First-principles data

Crystal, Theory, Remark, Result
"Fm-3m Cu(100) on I-42d CuGaSe2(103), fit 2", r2SCAN+rVV10, this method failed a lab check: work of separation, interfacial work of separation 1.69 J/m²
Pnma PtGe(101) on P63/mmc AuSn(0001), r2SCAN+rVV10, -, interfacial work of separation 1.88 J/m²; closest atomic contact across the interface 2.55 Å; work function of PtGe minus that of AuSn 0.657 eV
P63/mmc Ru(10-11) on P63/mmc V2GaC(0001), r2SCAN+rVV10, -, interfacial work of separation 6.27 J/m²; closest atomic contact across the interface 2.36 Å; work function of Ru minus that of V2GaC 0.188 eV
"Pd(100) [Fm-3m]/AlInN2(100) [Pmc2_1] [wurtzite (11-20)] interface, coincidence cell 3", r2SCAN+rVV10, this method failed a lab check: work of separation, interfacial work of separation 2.54 J/m²
Co(100) [Fm-3m]/ZrGe2(010) [Cmcm] interface, r2SCAN+rVV10, -, interfacial work of separation 3.54 J/m²; closest atomic contact across the interface 2.49 Å; work function of Co minus that of ZrGe2 0.865 eV
AlAs(110) [F-43m]/Sr4P2O(001) [I4/mmm] interface, r2SCAN+rVV10, -, interfacial work of separation 0.82 J/m²; closest atomic contact across the interface 2.22 Å; interface dipole 1.91 eV
"R-3m Ba2NF(0001) on P-3m1 Nd2O3(01-11), fit 2", r2SCAN+rVV10, -, interfacial work of separation 1.13 J/m²; closest atomic contact across the interface 2.42 Å; interface dipole -0.294 eV
SrAg5(10-10) [P6/mmm]/NbAu2(10-10) [P6/mmm] interface, r2SCAN+rVV10, -, interfacial work of separation 2.88 J/m²; closest atomic contact across the interface 2.81 Å; work function of SrAg5 minus that of NbAu2 0.100 eV
Ho(0001) [P6_3/mmc]/GaN(10-10) [P6_3mc] interface, r2SCAN+rVV10, this method failed a lab check: work of separation, interfacial work of separation 3.31 J/m²
La(0001) [P6_3/mmc]/CuAl2(211) [I4/mcm] interface, r2SCAN+rVV10, -, interfacial work of separation 2.49 J/m²; closest atomic contact across the interface 2.87 Å; work function of La minus that of CuAl2 -0.87 eV
Li(100) [Im-3m]/CdP2(100) [Pna2_1] interface, r2SCAN+rVV10, this method failed a lab check: work of separation, interfacial work of separation 1.37 J/m²
PdCoO2(01-12) [R-3m]/Bi2O3(010) [P2_1/c] interface, r2SCAN+rVV10, this method failed a lab check: work of separation, interfacial work of separation 0.630 J/m²
CdP2(100) [Pna2_1]/InP(100) [F-43m] interface, r2SCAN+rVV10, -, interfacial work of separation 0.766 J/m²; closest atomic contact across the interface 2.45 Å; interface dipole -0.275 eV
Pnma YF3(111) on F-43m CdTe(110), r2SCAN+rVV10, -, interfacial work of separation 0.54 J/m²; closest atomic contact across the interface 2.29 Å; interface dipole -0.72 eV
CoAl(110) on top of MoSi-terminated W5Si3-type Mo5Si3(110), r2SCAN+rVV10, -, interfacial work of separation 4.02 J/m²; work of adhesion (limited to the metal's work of cohesion) 4.02 J/m²; contact angle 60 °; interfacial distance 1.91 Å
Rh(001) on VN(110) (rock salt structure), r2SCAN+rVV10, -, interfacial work of separation 4.08 J/m²; work of adhesion (limited to the metal's work of cohesion) 4.08 J/m²; contact angle 71 °; interfacial distance 1.72 Å